Calculated properties

| crystal | space group | functional | remark | volume of the unit cell [Å³] | number of formula units Z | volume per atom [Å³] |
|---|---|---|---|---|---|---|
| AgZnInSe3 | Cm | GGA-PBEsol | doubtful: it relaxed to a cell whose proportions differ from the given one's by over 8% | 306.7 | 2 | 25.56 |